r2SCAN gives Cd<sub>3</sub>Ru<sub>2</sub>O<sub>9</sub> in P-1, #2 a cell volume V (28 atoms) of 374.6 Å³ and a volume per atom of 13.38 Å³.
r2SCAN+U gives Fe<sub>2</sub>(HPO<sub>3</sub>)<sub>3</sub> (ferric phosphite) in P6<sub>3</sub>/m, #176 a cell volume V of 415.8 Å³ and a number of formula units Z of 2.